DFT results

At the DFT (LDA) level, CdCu₂Se₂SiTe₂ (Fmm2) shows a cell volume (32 atoms) of 760.1 Å³.